DFT results

Rb3TeO4F [P-43m, No. 215]
functional: r²SCAN
electrons per atom (filled shells, Rb 4p): 6.0
band centre from the valence band top (filled shells, Rb 4p): -7.98 eV
electrons per atom (filled shells, Te 5s): 0.7
band centre from the valence band top (filled shells, Te 5s): -7.50 eV
electrons per atom (filled shells, Te 5p): 1.4
band centre from the valence band top (filled shells, Te 5p): -3.52 eV

B3 aluminum arsenide, beryllium replacing aluminum paired with hydrogen at an interstitial site (Be_Al–H_i)
functional: HSE
remark: Be_Al–H_i(-2) is lower with its parts further apart; shallow levels aren't counted
lowest stable charge: -2 e

silicon carbide (SiC) [P3m1, No. 156], under +0.75% shear between [11-20] and [0001]
functional: SCAN0
onset of strong absorption (10 per μm): 6.569 eV
reflectance at 589 nm: 17.23 %
refractive index at 589 nm: 2.420
extinction coefficient at 589 nm: 0.000
refractive index at 193 nm: 3.224
extinction coefficient at 193 nm: 0.118
experiment: unstrained SiC (4H, P63mc): refractive index 2.712

SnCo4Ti3 [P4/mmm, No. 123]
functional: r²SCAN + SOC
orbital moments (spins along c, Co): 0.037 μB
orbital moments (spins along a, Co): 0.038 μB

CdSe(000-1)–TaN interface
functional: r²SCAN with HSE06 band edges
remark: this method failed a lab check: a barrier's change between two contacts on one III–V crystal; this method failed a lab check: a barrier's change between two nitrides or other such compounds on Si or Ge
electron barrier: -0.11 eV
hole barrier: 1.53 eV

TaMgLaCaO6 [Pc, No. 7], temperature: 300
functional: HSE
lattice thermal conductivity in its best direction at 300 K by the Boltzmann equation in HSE06: 3.50 W/(m K)
mean lattice thermal conductivity with one isotope of each element at 300 K by the Boltzmann equation in HSE06: 3.22 W/(m K)
share of the heat-carrying phonons' scattering that is by four-phonon collisions at 300 K by the Boltzmann equation in HSE06: 6.0 %
free path beyond which half of the heat is carried at 300 K by the Boltzmann equation in HSE06: 41.9 nm
lattice thermal conductivity along a at 300 K by the Boltzmann equation in HSE06: 3.40 W/(m K)
lattice thermal conductivity along b at 300 K by the Boltzmann equation in HSE06: 2.88 W/(m K)

FeTl2F5 [P4/mmm, No. 123]
functional: r²SCAN+U
energy above hull: 17 meV/atom
density: 6.11 g/cm³
formation energy with spin-orbit coupling: -2.256 eV/atom

In6O3N2 [C2/m, No. 12]
functional: SevenNet-l3i5 (machine-learned potential)
formation energy: -0.4 eV per atom

GaCdSbTe [R3m, No. 160]
functional: r²SCAN+rVV10
calculated band gap: 0.3 eV

Ga3Co4Sc [P4/mmm, No. 123]
functional: r²SCAN
mean spins with what they induce (Co): 0.61 μB

Sn5Cu2AgAu4 [P3m1, No. 156], neutral gold vacancy defect (Vac_Au) (site 2 of 4), 36-atom supercell, elemental reference states
functional: MACE-MPA-0 (machine-learned potential)
formation energy: 0.6 eV

MnCmO3 [Pnma, No. 62]
functional: r²SCAN+U shifted to the HSE06 gap
refractive index at 589 nm (along a): 2.54
refractive index at 589 nm (along b): 2.44
refractive index at 589 nm (along c): 2.64

PtSbSe [P3m1]
functional: PET-OMat-S (machine-learned potential)
shear modulus (Hill average): 17.70 GPa
Young's modulus (Hill average): 49.14 GPa
elastic constant C11: 102.7 GPa
elastic constant C12: 65.22 GPa
elastic constant C13: 54.62 GPa
elastic constant C33: 105.3 GPa

TiBi3Ag3Se8 [R-3m, No. 166]
functional: r²SCAN + SOC
valence spin splitting: 0.00 meV
valence spin splitting coefficient α: 0.00 eV Å
conduction spin splitting: 0.00 meV
conduction spin splitting coefficient α: 0.00 eV Å

PdNbGeSi [Pmn2_1, No. 31]
functional: r²SCAN
lowest optical phonon at the zone centre (negative if imaginary): 92.34 cm⁻¹

Ga4ZnP4S [Imm2, No. 44]
functional: r²SCAN+rVV10
calculated band gap: 2.0 eV

La2MgGe2 [P4/mbm]
functional: r²SCAN
electrons per atom (filled shells, La 5d): 2.3
band centre from the Fermi level (filled shells, La 5d): -1.87 eV
electrons per atom (filled shells, La 4f): 0.1
band centre from the Fermi level (filled shells, La 4f): -1.39 eV
electrons per atom (filled shells, Ge 4s): 1.4
band centre from the Fermi level (filled shells, Ge 4s): -8.18 eV

Zn3BeTe4 [P-43m, No. 215], selenium replacing tellurium (Se_Te), on 1 of 16 sublattice sites
functional: r²SCAN
lattice constant a: 5.972 Å
mean distance from the doped site to its 4 nearest neighbours: 2.448 Å
change in volume per atom: -1.407 %

Ni4GaGe3 [Cm]
functional: r²SCAN
unscreened plasma energy of free electrons: 4.97 eV
least unscreened plasma energy over polarisations: 3.74 eV
lowest plasmon: 17.88 eV
plasmonic quality −ε1/ε2 at 633 nm: 0.05
sunlight absorbed by an opaque piece: 42 %
daylight through a 10 nm film: 29 %

NiGeAsO6 [P-31c, No. 163]
functional: r²SCAN+U
shear modulus: 74.2 GPa
Young's modulus: 195 GPa
Poisson ratio: 0.31
density: 5.76 g/cm³
hydrostatic bulk modulus: 168 GPa
universal anisotropy index: 1.2

GaAg2Ca3 [P4/mmm, No. 123], biaxial ε∥ = +1%, (100) plane
functional: HSE
volume: 26 Å³ per atom

Zn4S2SeTe [Pm]
functional: r²SCAN
hole mass (harmonic mean over directions): 0.331 m_e

tetragonal strontium titanium oxide [I4/mcm, No. 140]
functional: r²SCAN
formation energy: -3.5 eV per atom
experiment: SrTiO3 (cubic, Pm-3m): formation enthalpy -3.4631 eV/atom (298 K)

In3Mg9Ba [C2/m, No. 12]
functional: r²SCAN
plasma frequency: 4.55 eV
rms Fermi velocity: 7.63 ×10⁵ m/s
resistivity times mean free path: 19.6 ×10⁻¹⁶ Ω m²
lowest plasma frequency: 3.65 eV
highest plasma frequency: 5.78 eV
resistivity times mean free path along best axis: 13.8 ×10⁻¹⁶ Ω m²